Simulation summary

1. CuNb2Te4 (space group C2/m, no. 12): DFT-r2SCAN average interband ε₂ between 800 and 2500 nm 16
2. NiIrPt6 (space group I4/mmm): DFT-r2SCAN average interband ε₂ between 800 and 2500 nm 87